Ba2Mg2Sb3 [C2/m] was studied in r2SCAN+rVV10, where its crystallographic density Dx equals 4.80 g/cm3, its E_compound − E_competing phases equals 1 meV atom⁻¹ and its cohesive energy (E_coh) equals 3.37 eV atom⁻¹.

Sr2Ni [C2/m] was studied in DFT (r2SCAN), where its crystallographic density Dx equals 3.44 g/cm3, its E_compound − E_competing phases equals 26 meV atom⁻¹, its cohesive energy (E_coh) equals 2.75 eV atom⁻¹ and its DOS at the Fermi level equals 0.63 per eV per atom.

Cr3Mo3N5 [Cm] was studied in DFT (r2SCAN), where its crystallographic density Dx equals 7.80 g/cm3, its cohesive energy (E_coh) equals 5.30 eV atom⁻¹ and its DOS at the Fermi level equals 0.285 per eV per atom.

Mg5CrAs4 [R3m] was studied in r2SCAN+rVV10, where its crystallographic density Dx equals 3.86 g/cm3, its E_compound − E_competing phases equals 75 meV atom⁻¹, its cohesive energy (E_coh) equals 3.14 eV atom⁻¹ and its DOS at the Fermi level equals 0.09 per eV per atom.

amorphous Ga10Sb11S79 was studied in a learned potential, where its dens. equals 2.899 g/cm3 and its total atom concentration equals 38.213 atoms/nm³.

amorphous 23.5La2O3·40.7TiO2·35.8ZrO2 was studied in r2SCAN+rVV10 (remark: a learned potential made the glass), where its mass density ρm equals 5.32 g/cm3.

Within r2SCAN+D3(BJ), HfSn2S4Se2 [Cm] is found to have a crystallographic density Dx of 5.375 g/cm3, an average distance from each atom to its closest neighbor of 2.571 angstrom, an a-axis lattice constant of 19.33 angstrom, a unit-cell edge length b of 3.698 angstrom, a c-axis lattice parameter of 6.068 angstrom and a conventional unit-cell parameter β of 90.66 °.

ordered In0.5Ga0.5N [I-42d] was studied in DFT (r2SCAN), where its crystallographic density Dx equals 6.62 g/cm3, its E_compound − E_competing phases equals 33 meV atom⁻¹ and its cohesive energy (E_coh) equals 4.05 eV atom⁻¹.

Within DFT (r2SCAN), CuScTi2S6 [I41/amd] is found to have a crystallographic density Dx of 3.41 g/cm3, an E_compound − E_competing phases of 6 meV atom⁻¹, a cohesive energy (E_coh) of 5.01 eV atom⁻¹ and a DOS at the Fermi level of 0.02 per eV per atom.

HfPtNiAl [F-43m] was studied in DFT (r2SCAN), where its crystallographic density Dx equals 12.50 g/cm3, its average distance from each atom to its closest neighbor equals 2.706 angstrom, its a-axis lattice constant equals 6.250 angstrom and its mean Pt-site bond distance (CN = 8) equals 2.706 angstrom.

amorphous Hf39Al34Si27 oxide was studied in r2SCAN+rVV10 (remark: a learned potential made the glass), where its mass density ρm equals 5.57 g/cm3.

Within DFT (r2SCAN), Nb3AlC [Pm-3m] is found to have a crystallographic density Dx of 6.686 g/cm3, an average distance from each atom to its closest neighbor of 2.322 angstrom, an a-axis lattice constant of 4.289 angstrom and a mean Nb-site bond distance (CN = 2) of 2.145 angstrom.

Measurements on CsLaZnTe3 (Cmcm) find a density of 5.248 g/cm³ (orthorhombic, 153 K, calculated from X-ray cell). CsLaZnTe3 [Cmcm] was studied in r2SCAN+rVV10, where its crystallographic density Dx equals 5.22 g/cm3, its E_compound − E_competing phases equals -3 meV atom⁻¹ and its cohesive energy (E_coh) equals 3.72 eV atom⁻¹.

BaIn2P2 [P21/m] was studied in r2SCAN+rVV10, where its crystallographic density Dx equals 5.24 g/cm3, its E_compound − E_competing phases equals -15 meV atom⁻¹ and its cohesive energy (E_coh) equals 3.69 eV atom⁻¹.

When Y2MgS4 (α, Yb3S4 type, Pnma) is measured, the density is 3.62 g/cm³ (low-temperature modification, direct density measurement). Within r2SCAN+rVV10, Y2MgS4 [I-4m2] is found to have a crystallographic density Dx of 3.52 g/cm3, an E_compound − E_competing phases of 58 meV atom⁻¹ and a cohesive energy (E_coh) of 5.42 eV atom⁻¹.

Within r2SCAN+rVV10, Ta4C2N [P63/mmc] is found to have a crystallographic density Dx of 14.96 g/cm3, a cohesive energy (E_coh) of 8.52 eV atom⁻¹ and a DOS at the Fermi level of 0.297 per eV per atom.